Compound  Space group  Method  Result
tetragonal Zn2RhO4  P4122  r2SCAN meta-GGA  distance to the convex hull 55 meV/atom; cohesive energy per atom 4.11 eV/atom; density of states at the Fermi level 0.16 per eV per atom; unrenormalised electronic heat capacity coefficient 2.73 mJ/(mol K²); mass density 6.48 g/cm³
cubic Co8IrS8  Fm-3m  r2SCAN meta-GGA  distance to the convex hull 29 meV/atom; cohesive energy per atom 4.49 eV/atom; density of states at the Fermi level 0.28 per eV per atom; unrenormalised electronic heat capacity coefficient 11.2 mJ/(mol K²); mass density 6.46 g/cm³; formation energy per atom including spin-orbit coupling -0.450 eV/atom